Computed values

Sr2HfPbO6 [I4/m] | DFT-r2SCAN | volume of the unit cell (20 atoms): 283.3 Å³
Rb2LiLuCl6 [Fm-3m] | r²SCANh | volume of the unit cell (Z = 4): 1078 Å³
Na2Li2SSe [P4mm] | WC | volume of the unit cell: 112.7 Å³ | number of formula units Z: 1 | volume per atom: 18.79 Å³
BaPt2Be2 [I4/mmm] | DFT-PBE | volume of the unit cell: 185.2 Å³ | number of formula units Z: 2
ZnPuF6 [Fm-3m] | DFT-r2SCAN | volume of the unit cell: 576.6 Å³ | number of formula units Z: 4
rutile magnesium difluoride [P42/mnm] | DFT-r2SCAN | volume of the unit cell (6 atoms): 65.10 Å³ | volume per atom: 10.85 Å³
ordered Si0.5Ge0.5SSe [P21] | rev-vdW-DF2 | volume of the unit cell: 305.9 Å³ | number of atoms in the cell: 12
BaNi2ThO6 [Fm-3m] | r²SCAN+U | volume of the unit cell: 459.2 Å³ | number of atoms in the cell: 40
Ta2Al3C4 [P63/mmc] | DFT-PBE | volume of the unit cell (Z = 2): 203.3 Å³ | volume per atom: 11.30 Å³
B20 CoSi [P213] | HSEsol | volume of the unit cell: 81.36 Å³ | number of atoms in the cell: 8
Zr3PdCu2 [P4/mmm] | DFT-r2SCAN | volume of the unit cell (Z = 1): 106.4 Å³ | volume per atom: 17.74 Å³
MgCuSSe [Pmm2] | DFT-PBE | volume of the unit cell (Z = 1): 88.39 Å³
Hf3TaTi4 [P4/mmm] | MACE-MPA-0 (machine-learned potential) | volume of the unit cell (8 atoms): 155.9 Å³
Li5PS [P4/mmm] | r²SCAN+D3(BJ)-ATM | volume of the unit cell: 96.34 Å³ | number of atoms in the cell: 7
RhSbS [P213] | r²SCAN+rVV10 | volume of the unit cell (Z = 4): 221.2 Å³ | volume per atom: 18.43 Å³
ScGa3N4 [P3m1] | DFT-r2SCAN | volume of the unit cell: 92.72 Å³ | number of formula units Z: 1